Computed values

crystal & space group & system & theory & remark & result \\
\hline
FrLuS₂ & #194 & - & r²SCAN & - & lowest optical-branch frequency at the BZ center (negative for an imaginary mode) 34.35 cm^-1; ⟨ε_∞⟩ 4.866; long-wavelength index of refraction (isotropic average) 2.206; birefringence (n_e − n_o) -0.081 \\
chalcopyrite zinc tin nitride & - & under 5 GPa pressure & LDA & - & lowest optical-branch frequency at the BZ center (negative for an imaginary mode) 135.6 cm^-1 \\
Ta₄Cr & #166 & - & r²SCAN & - & lowest optical-branch frequency at the BZ center (negative for an imaginary mode) 124.2 cm^-1 \\
In₂Al₃GaAs₄P₂ & #8 & under 2 GPa pressure & HSE06 & - & lowest optical-branch frequency at the BZ center (negative for an imaginary mode) 40.82 cm^-1 \\
ordered VW₀.₅Mo₀.₅ & #225 & under 3 GPa pressure & PBEsol & - & lowest optical-branch frequency at the BZ center (negative for an imaginary mode) 199.6 cm^-1 \\
ordered Cd₀.₇₅Zn₀.₂₅Se₀.₇₅Te₀.₂₅ & #6 & - & Stillinger-Weber (force field) & - & lowest optical-branch frequency at the BZ center (negative for an imaginary mode) 70.01 cm^-1 \\
CrRu₂MgZn & #59 & - & PET-OMat-S (machine-learned potential) & - & lowest optical-branch frequency at the BZ center (negative for an imaginary mode) 53.55 cm^-1 \\
HgHfF₆ & #148 & - & PBEsol & doubtful & lowest optical-branch frequency at the BZ center (negative for an imaginary mode) 45.24 cm^-1; birefringence (n_e − n_o) 0.011 \\